Calculated properties

ScNi4Al3 [R-3m]
functional: r²SCAN
R(450 nm): 42 %
R(550 nm): 47 %
R(633 nm): 50 %
R(650 nm): 51 %

Mo₃Zr₂Si₄ [#14]
functional: r²SCAN
Bader partial charge averaged over Zr sites: 1.49 e
Bader partial charge averaged over Mo sites: 0.16 e
Bader partial charge averaged over Si sites: -0.86 e

AlHg₂CuTe₄ [#121]
functional: HSE
ΔHf: -0.39 eV per atom

La₃GeN [#221]
functional: GGA-PBEsol
calculated E_gap: 0.00 eV

BaZnPb [P63/mmc]
functional: r²SCAN
calculated band-gap energy (incl. SOC): 0.00 eV

Pu₃FeK₂O₁₂ [#12]
functional: r²SCAN
Fe atomic magnetic moment μ(Fe): 3.69 μB

Cu2FeGeS4 [I-4]
functional: r²SCAN
second-order elastic constant C11: 107 GPa
second-order elastic constant C12: 66.2 GPa
second-order elastic constant C13: 67.4 GPa
second-order elastic constant C33: 117 GPa
second-order elastic constant C44: 49.4 GPa
second-order elastic constant C66: 48.2 GPa

PdNi₆Fe [#187]
functional: r²SCAN
DOS at EF: 1.26 per eV per atom

Ti₂Ce₂O₅S₂ [#139]
functional: r²SCAN
saturation magnetisation μ_0M_s: 0.12 T
P(EF): 78 %

ScTlRb₂Cl₆ [#123], on the lattice of Cs2TlScCl6
functional: GGA-PBEsol
near-Fermi-level density of states (DOS, window half-width ≈ 0.2 eV): 0.152 states/eV per atom

1L GaS contacted by RuAl (110)
functional: r²SCAN+rVV10
unrelaxed separation energy per unit area: 1.328 J/m^2
interfacial separation d_int: 2.354 angstrom
contact work function: 4.840 eV
vacuum-level shift ΔE_vac upon sheet adsorption: -0.435 eV

SiO₂ (110) (I4̄2d) covered by tetragonal WSi₂ (001)
functional: r²SCAN+rVV10
shortest film–substrate distance: 1.65 angstrom